Computed values

HSE run on Rb2PrCl5 (Pnma) (remark: 4f levels left out) finished: computed Eg^dir = 6.16 eV
HSE run on GdCmV2O8 (I-4m2, No. 119) finished: computed Eg^dir = 4.12 eV, computed band-gap energy (incl. SOC) = 3.37 eV
r²SCAN+rVV10 run on cesium tribromide (Pnma, No. 62) finished: computed Eg^dir = 2.50 eV
HSE run on calcium iodide (P42/mnm, No. 136) finished: computed Eg^dir = 4.46 eV
HSE run on Cs2Pb2UTe6 (C2/m, No. 12) finished: computed Eg^dir = 1.44 eV, computed band-gap energy (incl. SOC) = 1.05 eV, computed lowest direct energy gap with spin–orbit effects = 1.13 eV
HSE run on CH3NdO7S (P43, No. 78) (remark: 4f levels left out) finished: computed Eg^dir = 6.45 eV
HSE run on SrCuZnF6 (C2, No. 5) finished: computed Eg^dir = 4.78 eV
r²SCAN+rVV10 run on KCd2SbBr8 (P2/m, No. 10) finished: computed Eg^dir = 2.18 eV, computed band-gap energy (incl. SOC) = 1.98 eV
HSE run on CaCu2SiS4 (I-42m, No. 121) finished: computed Eg^dir = 3.30 eV, ρ = 3.36 g/cc, E_hull (compound itself excluded from the hull) = 9 meV/atom
HSE run on AcP3N6 (Ibam, No. 72) finished: computed Eg^dir = 3.05 eV, computed band-gap energy (incl. SOC) = 2.79 eV, computed lowest direct energy gap with spin–orbit effects = 3.05 eV
HSE run on Ba2PrRuO6 (Fm-3m, No. 225) (remark: 4f levels left out) finished: computed Eg^dir = 2.43 eV
r²SCANh run on Cs2PbGe (P-42c, No. 112) finished: computed Eg^dir = 1.57 eV, computed band-gap energy (incl. SOC) = 1.41 eV, ρ = 4.93 g/cc, E_hull (compound itself excluded from the hull) = 11 meV/atom
PBE0 run on BaLaCu2O4 (Pmma, No. 51) finished: computed Eg^dir = 3.74 eV, ρ = 6.22 g/cc, E_hull (compound itself excluded from the hull) = 34 meV/atom
HSE run on Rb2GeW3O12 (C2, No. 5) finished: computed Eg^dir = 4.29 eV, computed band-gap energy (incl. SOC) = 4.19 eV, computed lowest direct energy gap with spin–orbit effects = 4.26 eV
HSE run on chalcopyrite zinc silicon arsenide (I-42d, No. 122) finished: computed Eg^dir = 1.75 eV, computed band-gap energy (incl. SOC) = 1.68 eV [experiment: smallest direct gap 2.12 eV (300 K, reflectance spectra), band gap 1.7 eV (chalcopyrite, 300 K, direct)]
HSE run on TlUBr5 (C2/c, No. 15) finished: computed Eg^dir = 3.13 eV
r²SCAN run on Sr2AgRuO6 (R3, No. 146) finished: computed Eg^dir = 0.13 eV